Task: estimate the hybrid DFT (HSE06) result for KAg2AsCl6 (space group R3).
Answer: calculated VBM–CBM gap 3.96 eV

Q: What does hybrid DFT (HSE06) give for NaMoO(P2O7) (space group #19)?
A: The calculated VBM–CBM gap is 3.33 eV.